Simulation summary

crystal; symmetry; theory; result
Ni₂Mn₃Sb(PO₄)₆; P1, #1; r2SCAN+U; cell volume V (Z = 1) 433.8 Å³
Lu2HfSe4S; C2/m; r2SCAN+rVV10; "cell volume V (Z = 2) 411.0 Å³; volume per atom 25.69 Å³"
MnCoNi2; Pmmm; DFT-PBEsol; "cell volume V 42.61 Å³; number of atoms in the cell 4"
KBaSeBr; P4/mmm, #123; PET-OMAD-S (machine-learned potential); cell volume V (4 atoms) 139.9 Å³